Simulation summary

* Fe₃Mn₂(0 1 0) slab (No. 15): r²SCAN WF 4.05 eV
* gamma-S₃O₉(1 2 0) slab (No. 33): r2SCAN+rVV10 surface energy 0.12 J m⁻²
* Rh₂Ni₇Fe (No. 2): r²SCAN density of states at the Fermi level 0.88 per eV per atom
* Rh3Ga4 (R-3m), Ir substituting for Rh (14-fold site), 1 in 12: OFR2 electronic DOS in a window of about ±0.4 eV centered on the Fermi energy 0.439 states/eV per atom
* Rb2GeBr4 (Pnma): r²SCAN energy above the lowest-energy combination of other phases 15 meV per atom
* C7H6N4O (P-1): HSE06+D3(BJ) calculated min. direct gap 3.060 eV, harmonic mean of the directional hole effective masses 4.631 m0
* Ti₂SrBaO₆ (No. 160): r2SCAN+rVV10 average volume per atom 12.3 Å³ per atom
* AlGaN (Al content 18.75%)/In₀.₀₆₂₅Al₀.₂₅Ga₀.₆₈₇₅N heterojunction on Al₀.₁₈₇₅Ga₀.₈₁₂₅N(0001): HSE06 + spin-orbit coupling (remark: this method failed a lab check: barrier for holes) valence band offset (Al₀.₁₈₇₅Ga₀.₈₁₂₅N relative to In₀.₀₆₂₅Al₀.₂₅Ga₀.₆₈₇₅N) 5.32e-05 eV
* Pmc2₁ ScAlN₂ (100) [wurtzite (11-20)]/P6₃/mmc AgCoO₂ (0001): r2SCAN+rVV10 with HSE06 band edges valence band offset (ScAlN₂ relative to AgCoO₂) -0.88 eV, conduction band offset (ScAlN₂ relative to AgCoO₂) 0.53 eV
* C₁₈H₁₈Br₂N₂ (No. 14): r2SCAN+rVV10 E above hull 255 meV per atom, cohesive energy of the solid 4.84 eV per atom, ρ_calc 1.66 g/cm^3
* Cs₂N₂F (No. 12): r2SCAN+rVV10 elastic stiffness C11 32.9 GPa, elastic stiffness C12 11.4 GPa, elastic stiffness C13 18.8 GPa, elastic stiffness C22 31.0 GPa, elastic stiffness C23 21.0 GPa, elastic stiffness C33 39.1 GPa
* Ac2ZnTiO6 (P4mm): r²SCAN E above hull 21 meV per atom, cohesive energy of the solid 6.25 eV per atom, ρ_calc 8.62 g/cm^3, heat of formation with spin-orbit effects included -3.224 eV per atom